DFT results

C$_{4}$H$_{12}$Cl$_{2}$CoN$_{20}$ [No. 104], pressurized to 16 GPa
functional: DD-RSH-CAM
magnetization M: 0.03 μ_B/atom

FrNS$_{3}$ [No. 160]
functional: DFT (PBEsol)
frequency of the lowest Γ-point optical mode (negative values denote imaginary frequencies): 63.73 cm-1

NaAgIn$_{2}$Te$_{4}$ [No. 121]
functional: DFT (r2SCAN)
m$_{h}$* (harmonic average over directions): 0.300 mₑ

InP (110)/ZnSnAs$_{2}$ (110) heterojunction
functional: r2SCAN+rVV10 with HSE06 band edges
valence band discontinuity ΔE$_{v}$ (positive if higher in InP): -0.516 eV
conduction band discontinuity ΔE$_{c}$ (positive if higher in InP): 0.222 eV

Nb(HPO$_{3}$)$_{2}$ [No. 2]
functional: r2SCAN+rVV10
energy above the hull (EAH): 37 meV atom⁻¹
cohesive energy: 5.24 eV per atom
ρ: 3.18 g/cc

Sc$_{2}$Pt$_{9}$Au [No. 123]
functional: DFT (r2SCAN)
density of states at the Fermi level with spin-orbit coupling: 0.90 per eV per atom

Rh4PdIn5 [P4/mmm]
functional: DFT (r2SCAN)
perceptual lightness L*: 73
colour parameter a*: 2
colour coordinate b*: 4
CIELAB chroma: 5

junction between In$_{0.5625}$Al$_{0.4375}$As$_{0.5}$Sb$_{0.5}$ and GaSb on GaSb(001)
functional: HSE06 + spin-orbit coupling
conduction band discontinuity ΔE$_{c}$ (positive if higher in GaSb): 0.124 eV
valence band discontinuity ΔE$_{v}$ (positive if higher in In$_{0.5625}$Al$_{0.4375}$As$_{0.5}$Sb$_{0.5}$): -0.447 eV
calculated E$_{g}$(In$_{0.5625}$Al$_{0.4375}$As$_{0.5}$Sb$_{0.5}$): 0.912 eV
calculated E$_{g}$(GaSb): 0.589 eV

Nb$_{4}$Mn$_{2}$In$_{5}$ [No. 10]
functional: DFT (r2SCAN)
bulk modulus K: 107 GPa

spinel CdSc$_{2}$Se$_{4}$, Se-on-Cd antisite defect
functional: r2SCAN+rVV10 with HSE06 band edges
remark: further charges may be stable
ε(2+/+) − E$_{v}$: 0.17 eV
E$_{c}$ − ε(2+/+): 1.18 eV
ε(+/0) − E$_{v}$: 0.21 eV
E$_{c}$ − ε(+/0): 1.14 eV

Sr$_{2}$PdAu$_{7}$ [No. 115]
functional: DFT (r2SCAN)
ω$_{p}$: 3.99 eV
r.m.s. Fermi speed: 7.78 ×10⁵ m/s
ρλ: 26.5 ×10⁻¹⁶ Ω m²
lowest Drude plasma frequency: 3.93 eV
largest principal plasma frequency: 4.12 eV
resistivity–mean free path product along the best axis: 24.4 ×10⁻¹⁶ Ω m²

Na2TbWO4(PO4) [Ibca]
functional: DFT (r2SCAN)
remark: 4f levels left out
calculated smallest direct band-gap energy E$_{g}$,dir: 5.39 eV
calculated electronic band gap E$_{g}$ with SOC included: 5.33 eV
calculated minimum vertical band gap in the presence of SOC: 5.35 eV

K3TiCl6 [P21/c]
functional: r2SCAN+U+rVV10
K 3p orbital occupancy per atom: 6.0
centroid of the occupied K 3p PDOS (E$_{VBM}$ = 0): -12.92 eV
Ti 3d orbital occupancy per atom: 2.4
Cl 3p orbital occupancy per atom: 5.6
centroid of the occupied Cl 3p PDOS (E$_{VBM}$ = 0): -2.92 eV

diamond cubic Si [Fd-3m], Al on Si's site next to interstitial C
functional: DFT (r2SCAN)
remark: Al_Si–C_i can rearrange into a lower defect
binding energy E$_{b}$ ((Al$_{Si}$-C$_{i}$)$^{×}$ formed from Al$_{Si}$′ + C$_{i}^{•}$, > 0 is attractive): 0.98 eV
binding energy E$_{b}$ ((Al$_{Si}$-C$_{i}$)′ formed from Al$_{Si}$′ + C$_{i}^{×}$, > 0 is attractive): 0.53 eV

K2MnW3O12 [R-3m]
functional: r2SCAN+U
magnetic Curie temperature: 9.8 K
molecular-field ordering temperature: 14 K
Weiss constant θ: 14 K
spin-wave bandwidth: 4.9 meV
spin-wave stiffness constant D: 16 meV Å²
A$_{exch}$: 0.07 pJ/m

V$_{2}$RuPd$_{6}$ [No. 12]
functional: DFT (r2SCAN)
average Bader volume per V atom: 10.0 Å³
average Bader volume per Ru atom: 15.4 Å³
average Bader volume per Pd atom: 15.8 Å³